Simulation summary

Formula & Symmetry & Case & Functional & Mean lattice thermal conductivity at 300 K [W/(m K)] & Lattice thermal conductivity across the c axis at 300 K [W/(m K)] & Lattice thermal conductivity along the c axis at 300 K [W/(m K)] & Mean lattice thermal conductivity at 300 K with a single isotope of each element [W/(m K)] \\
\hline
trigonal MgCdZnO3 & P3m1 & pressurized to 5 GPa & PET-MAD-S 1.6 (machine-learned potential) & 15.91 & 20.52 & 6.708 & 16.87 \\